Computed values

The (11-20) facet of Zr<sub>4</sub>AsN<sub>2</sub>S (space group P-6m2, no. 187) (d<sub>slab</sub> = 8.4 Å) was studied in PET-OMat-S (machine-learned potential), where its γ<sub>surf</sub> equals 1.57 J/m². An oxygen atom occupying a fluorine lattice site (O<sub>F</sub>) in α-YSF (growth conditions most conducive to defect formation) was studied in r2SCAN with HSE06 band edges, where its E<sub>f</sub>(q = 0, E<sub>F</sub> = E<sub>VBM</sub>) equals 1.09 eV and its E<sub>f</sub>(q = -1, E<sub>F</sub> = E<sub>VBM</sub>) equals 1.47 eV. Within r2SCAN+rVV10, a TiN(100) [Fm-3m]/Zn<sub>2</sub>SnO<sub>4</sub>(001) [Imma] [spinel (100)] stack (remark: this method failed a lab check: work of separation) is found to have a work of separation of 2.61 J/m². Within r2SCAN with HSE06 band edges, a-HfO<sub>2</sub> covered by La<sub>3</sub>Au (remark: a learned potential made the glass; doubtful) is found to have a p-type SBH of 4.61 eV. Y7PtBr12 (space group R-3) was studied in r2SCAN+rVV10, where its net magnetization equals 0.019 T. a PtSb(10-11) [P6<sub>3</sub>/mmc]/HfSe<sub>3</sub>(001) [P2<sub>1</sub>/m] stack was studied in r2SCAN+rVV10 (remark: this method failed a lab check: work of separation), where its work of separation equals 0.80 J/m². Al substituting for Hg in BeHgS2 (space group P-4m2) (1 in 8) was studied in HSE06, where its calculated maximum bandgap in the neighbourhood of the Fermi energy equals 2.112 eV and its calculated E<sub>LUMO</sub> − E<sub>HOMO</sub> equals 0.000 eV. Within r2SCAN+rVV10, Bi<sub>4</sub>Cd<sub>3</sub>Ba<sub>2</sub> (space group Cmce, no. 64) is found to have an incompressibility of 41 GPa. SrC3 (space group Immm) was studied in r2SCAN+rVV10, where its calculated density equals 3.73 g/cm³, its energy above the lowest-energy combination of other phases equals 200 meV atom⁻¹, its cohesive energy E<sub>c</sub> equals 6.20 eV atom⁻¹ and its density of states at the Fermi level equals 0.20 per eV per atom. A nickel atom occupying a vanadium lattice site (Ni<sub>V</sub>) in V<sub>2</sub>Bi<sub>4</sub>O<sub>11</sub> (space group P-1, no. 2) was studied in HSE06 (remark: further charges may be stable), where its ε(0/2+) − E<sub>v</sub> equals 0.73 eV, its E<sub>c</sub> − ε(0/2+) equals 2.57 eV, its ε(2−/0) − E<sub>v</sub> equals 1.43 eV, its E<sub>c</sub> − ε(2−/0) equals 1.87 eV, its ε(3−/2−) − E<sub>v</sub> equals 1.45 eV and its E<sub>c</sub> − ε(3−/2−) equals 1.85 eV. Within r2SCAN, AlBaGeH (space group P3m1, no. 156) is found to have a heat capacity per unit mass at constant volume and 298 K of 0.315 J g⁻¹ K⁻¹. MgTe (space group F-43m) (-0.5% biaxial strain in the (110) plane) was studied in WC, where its calculated lowest direct band-gap energy E<sub>dir</sub> equals 2.337 eV. Measurements on unstrained MgTe (zincblende, F-43m) find a band gap of 3.4 eV (direct, low temperature). Y<sub>4</sub>S<sub>3</sub> (space group C2/m, no. 12) was studied in r2SCAN, where its volume equals 23.3 Å^3/atom. Ir<sub>2</sub>Co (space group P-3m1, no. 164) was studied in r2SCAN, where its Co-3d N(E<sub>F</sub>) per eV per Co atom equals 1.25 and its Ir-5d N(E<sub>F</sub>) per eV per Ir atom equals 0.88. Within r2SCAN+rVV10, Ni3PdIn4 (space group P-6m2) is found to have an E<sub>form</sub> of -0.29 eV atom⁻¹. Within r2SCAN+rVV10, VMn<sub>2</sub>Se<sub>3</sub> (space group P2<sub>1</sub>/m, no. 11) is found to have a vanadium electric field gradient (V<sub>zz</sub>) of 2.08 ×10²¹ V/m², an EFG asymmetry parameter η at the V site of 0.14, a magnitude of C<sub>Q</sub>(V) of 2.62 MHz and a highest ν<sub>NQR</sub>(V) of 0.560 MHz.